According to r2SCAN, barium magnesium ruthenium oxide (BaMgRu<sub>2</sub>O<sub>8</sub>) in No. 82 has a cell volume V (24 atoms) of 327.2 Å³.
At the HSE06 level, potassium bismuth oxide (K<sub>3</sub>BiO<sub>3</sub>) in No. 217 shows a cell volume of 1241 Å³, a number of atoms in the cell of 56 and a volume per atom of 22.16 Å³.
According to r2SCAN, MoSiC2 in Ima2 has a unit cell volume (32 atoms) of 372.7 Å³.
At the PBEsol level, intermetallic Ti<sub>2</sub>WGa<sub>2</sub> in No. 127 shows a cell volume of 153.5 Å³ and a number of formula units Z of 2.
At the PBEsol level, Sc<sub>4</sub>PAsBiSb in No. 10 shows a unit cell volume of 175.0 Å³, a number of formula units Z of 1 and a volume per atom of 21.88 Å³.
According to mBEEF, Hf2ZrVN4 in P3m1 has a unit cell volume of 86.45 Å³ and a number of atoms in the cell of 8.
According to PET-OMAD-S (machine-learned potential), NiAs-type TiAs has a unit cell volume of 68.20 Å³ and a number of formula units Z of 2.
At the r2SCAN level, ordered CuGa<sub>0.5</sub>Al<sub>0.5</sub>Se<sub>2</sub> in No. 7 shows a conventional cell volume of 347.8 Å³, a number of atoms in the cell of 16 and a volume per atom of 21.74 Å³.
According to HSE12, La4Li4SiGe3 in C2 has a volume of the unit cell of 568.9 Å³ and a number of formula units Z of 2.
At the PBE level, intermetallic CsRbAu<sub>2</sub> in No. 122 shows a conventional cell volume of 1058 Å³ and a number of formula units Z of 4.
According to HSE06, Ag<sub>8</sub>Al<sub>7</sub>BO<sub>16</sub> in No. 164 has a unit cell volume (Z = 1) of 343.0 Å³.
According to PET-OMat-S (machine-learned potential), intermetallic In<sub>2</sub>Sn in No. 225 has a unit-cell volume of 385.6 Å³ and a number of atoms in the cell of 12.
At the LDA level, calcium zirconium niobium nitride (Ca<sub>3</sub>Zr<sub>2</sub>Nb<sub>2</sub>N<sub>8</sub>) in No. 5 shows a volume of the unit cell of 387.9 Å³, a number of atoms in the cell of 30 and a volume per atom of 12.93 Å³.
According to rev-vdW-DF2, mercury lead sulfide (HgPbS) in No. 156 has a conventional cell volume of 89.35 Å³ and a number of formula units Z of 1.
According to PBEsol, intermetallic NiPdAu<sub>4</sub>Sn<sub>8</sub> in No. 12 has a unit cell volume (28 atoms) of 618.4 Å³ and a volume per atom of 22.09 Å³.
At the PBE level, hexagonal close-packed Ir shows a unit cell volume (2 atoms) of 29.08 Å³.
According to PET-OMat-S (machine-learned potential), IrRhGa8Al2 in I422 has a unit cell volume (24 atoms) of 408.0 Å³ and a volume per atom of 17.00 Å³.
At the r²SCAN+rVV10 level, rubidium potassium platinum carbide (RbKPtC<sub>2</sub>) in No. 164 shows a volume of the conventional unit cell of 245.0 Å³, a number of atoms in the cell of 10 and a volume per atom of 24.50 Å³.
At the r²SCAN+rVV10 level, palladium copper antimonide (PdCu<sub>2</sub>Sb<sub>2</sub>) in No. 194 shows a cell volume (30 atoms) of 541.8 Å³.
At the r2SCAN level, intermetallic Mg<sub>4</sub>PdAg<sub>2</sub> in No. 166 shows a volume of the conventional unit cell (hexagonal axes, Z = 3) of 401.5 Å³ and a volume per atom of 19.12 Å³.
At the r2SCAN level, intermetallic Au<sub>3</sub>In<sub>3</sub>Sn<sub>4</sub>Bi<sub>2</sub> in No. 156 shows a unit cell volume of 320.0 Å³ and a number of atoms in the cell of 12.
According to r2SCAN, tantalum iron phosphide (TaFe<sub>4</sub>P<sub>2</sub>) in No. 136 has a volume of the conventional unit cell (Z = 2) of 168.0 Å³ and a volume per atom of 12.00 Å³.
According to r²SCAN+rVV10, SbSi<sub>2</sub>Te<sub>4</sub> in No. 12 has a unit cell volume of 403.8 Å³ and a number of atoms in the cell of 14.
At the r²SCAN+rVV10 level, MgTaSbO6 in Cmmm shows a unit cell volume of 404.3 Å³, a number of atoms in the cell of 36 and a volume per atom of 11.23 Å³.
At the r2SCAN level, intermetallic ScInSn in No. 63 shows a unit cell volume of 278.3 Å³ and a number of formula units Z of 4.
At the PBEsol level, yttrium vanadium oxide (Y<sub>2</sub>V<sub>2</sub>O<sub>7</sub>) in No. 119 shows a unit cell volume (44 atoms) of 496.8 Å³.
At the PET-OMAD-S (machine-learned potential) level, Ba<sub>6</sub>As<sub>4</sub>BiSb in No. 157 shows a cell volume V of 450.6 Å³ and a number of atoms in the cell of 12.
At the TM level, Zr4B2SbS in P-6m2 shows a unit cell volume (8 atoms) of 139.4 Å³.
According to HSE06, gold bismuth oxide (AuBiO<sub>4</sub>) in No. 82 has a unit-cell volume of 197.0 Å³ and a number of formula units Z of 2.
At the r2SCAN level, intermetallic Ca<sub>3</sub>Ir<sub>2</sub>In<sub>2</sub> in No. 57 shows a unit cell volume of 681.8 Å³ and a number of atoms in the cell of 28.
At the PBEsol level, ordered W<sub>0.6</sub>Mo<sub>0.4</sub> in No. 69 shows a unit-cell volume of 310.6 Å³ and a number of atoms in the cell of 20.
According to PBE, iron gallium oxide (Fe<sub>2</sub>GaO<sub>4</sub>) in No. 74 has a unit cell volume of 299.7 Å³, a number of atoms in the cell of 28 and a volume per atom of 10.70 Å³.